GW (G0W0@r2SCAN) gives InGa2P2As (I-4m2) (at 0.5 GPa) a calculated band gap of 1.7 eV.
r2SCAN with HSE06 band edges predicts that N vacancy in Zn2GeSiN4 (P21) (site 2a at 0.44 0.87 0.39, in equilibrium with the phases into which the crystal would decompose) (remark: further charges may be stable) has a defect formation enthalpy with the Fermi energy at midgap of 1.67 eV.